Computed values

CrAsS3 (Pnma) | r²SCAN+rVV10 | band center ε_3p − E_VBM of occupied S states -3.17 eV
monoclinic K2TlAgCl6 (P21/c) | r²SCAN+rVV10 | band center ε_4d − E_VBM of occupied Ag states -2.05 eV | electron occupation of the 3p subshell per chlorine atom 5.5 | band center ε_3p − E_VBM of occupied Cl states -2.34 eV
Tl3Fe2S4 (Pnma) | DFT-r2SCAN | band center ε_3p − E_VBM of occupied S states -2.79 eV
rhombohedral Tl2AgCrI6 (R3) | r²SCAN+U+rVV10 | band center ε_3d − E_VBM of occupied Cr states -2.41 eV | electron occupation of the 5p subshell per iodine atom 5.3 | band center ε_5p − E_VBM of occupied I states -1.84 eV